r²SCAN+U predicts that RbVOF3 (Pbam) has a TMF of 33 K, a Curie–Weiss temperature of -29 K, a total magnon bandwidth W_mag of 18 meV and a speed of the fastest magnons of 9.4 km s⁻¹.
r2SCAN gives La2Ir4BiSb3 (P-4m2) a TMF of 276 K, a Curie–Weiss temperature of 276 K and a total magnon bandwidth W_mag of 577 meV.
r²SCAN+U+rVV10 gives FeH2I5 (P2_1/m) a TMF of 192 K, a Curie–Weiss temperature of -241 K, a total magnon bandwidth W_mag of 19 meV and a speed of the fastest magnons of 11 km s⁻¹.
r2SCAN gives Mg14ZnMnO16 (Pmmm) a TMF of 160 K, a Curie–Weiss temperature of -156 K, a total magnon bandwidth W_mag of 17 meV and a speed of the fastest magnons of 11 km s⁻¹.
r²SCAN+U predicts that CaFe2F10 (Pc) has a TMF of 239 K, a Curie–Weiss temperature of -220 K, a total magnon bandwidth W_mag of 31 meV and a speed of the fastest magnons of 18 km s⁻¹.
r²SCAN+rVV10 predicts that C12H14CuN4O5 (C2) has a TMF of 6.4 K, a Curie–Weiss temperature of -6.1 K, a total magnon bandwidth W_mag of 3.4 meV, a speed of the fastest magnons of 3.3 km s⁻¹ and a smallest spin wave velocity of 0.28 km s⁻¹.
r²SCAN+U gives AgFe(SeO4)2 (C2/m) a TMF of 29 K and a Curie–Weiss temperature of -33 K.
r2SCAN gives double perovskite Sr2InOsO6 a TMF of 34 K and a Curie–Weiss temperature of -95 K.